First-principles data

* NaAlAsH (P63mc): PET-OMAD-S (machine-learned potential) volume of the unit cell (Z = 2) 148.1 Å³
* MgCd3Zn2O6 (No. 8): PBE unit cell volume 344.5 Å³, number of formula units Z 2, volume per atom 14.35 Å³
* kesterite Ag2ZnSiS4: r2SCAN cell volume V (16 atoms) 331.7 Å³
* AsSe (No. 63): rev-vdW-DF2 cell volume (8 atoms) 174.9 Å³, volume per atom 21.86 Å³
* Ni6CuGa (No. 123): r2SCAN cell volume V 87.20 Å³, number of atoms in the cell 8
* CdIn4Sb4S (No. 44): r²SCAN+rVV10 volume of the conventional unit cell (Z = 2) 651.8 Å³
* OsIn3 (No. 136): PBE unit cell volume 373.3 Å³, number of formula units Z 4, volume per atom 23.33 Å³
* Mg2ScBiO6 (No. 146): PBEsol unit cell volume (hexagonal axes) 346.1 Å³, number of atoms in the cell 30, volume per atom 11.54 Å³
* Rh2CdZn3 (Cmmm): MS0 unit-cell volume 172.1 Å³, number of formula units Z 2
* WRuCu (No. 107): r²SCAN+rVV10 volume of the conventional unit cell 81.47 Å³, number of formula units Z 2, volume per atom 13.58 Å³
* CuHfO3 (No. 148): MACE-MPA-0 (machine-learned potential) unit cell volume (hexagonal axes) 352.6 Å³, number of formula units Z 6, volume per atom 11.75 Å³
* Sc4Se2S (Cmmm): r2SCAN cell volume V 296.4 Å³, number of atoms in the cell 14
* Cs2AgBiF6 (Fm-3m): r2SCAN volume of the unit cell 819.6 Å³, number of formula units Z 4
* Sc3Sb2Se (Immm): r²SCAN+SOC volume of the unit cell (Z = 2) 285.1 Å³
* LiSbSe2 (P-3m1): HSEsol cell volume V 89.84 Å³, number of formula units Z 1, volume per atom 22.46 Å³
* ZnBiI (No. 63): r²SCAN+rVV10 unit cell volume (Z = 4) 427.3 Å³
* Na3Au2I (No. 123): r2SCAN cell volume V (6 atoms) 150.2 Å³, volume per atom 25.04 Å³
* V4W5 (No. 139): PBEsol unit-cell volume (18 atoms) 259.2 Å³, volume per atom 14.40 Å³
* scheelite-type BaWO4 (No. 88): B3LYP unit cell volume (Z = 4) 421.0 Å³, volume per atom 17.54 Å³
* ScHfOs2 (No. 225): PBEsol unit cell volume 261.8 Å³, number of formula units Z 4
* Sr3Al4Si2 (No. 12): r2SCAN unit cell volume (18 atoms) 468.9 Å³
* Ca2MgP2 (No. 36): r2SCAN cell volume 471.2 Å³, number of formula units Z 4, volume per atom 23.56 Å³
* FeCuNi3 (No. 44): r2SCAN volume of the unit cell 109.5 Å³, number of atoms in the cell 10, volume per atom 10.95 Å³
* CsRbAl2F8 (No. 148): r2SCAN unit cell volume (hexagonal axes, 36 atoms) 693.4 Å³
* RbIF6 (R-3): SevenNet-0 (machine-learned potential) cell volume V (hexagonal axes, Z = 3) 445.8 Å³
* Zr2Ga (I4/mcm): r2SCAN volume of the conventional unit cell 244.1 Å³, number of atoms in the cell 12
* Ti2C (No. 164): r2SCAN unit-cell volume 39.84 Å³, number of atoms in the cell 3
* Mo2CSi (No. 31): MACE-MPA-0 (machine-learned potential) conventional cell volume 100.6 Å³, number of formula units Z 2
* Cu2Sb-type MnAlGe: HSE06 (remark: doubtful) volume of the unit cell 99.31 Å³, number of formula units Z 2, volume per atom 16.55 Å³
* AlAsO3 (No. 148): r²SCAN0 unit cell volume (hexagonal axes) 387.9 Å³, number of atoms in the cell 30
* Cu3Au-type ZrIr3: PBE cell volume V 62.92 Å³, number of formula units Z 1
* Li3LuF6 (No. 146): r²SCAN+rVV10 conventional cell volume (hexagonal axes, Z = 3) 314.1 Å³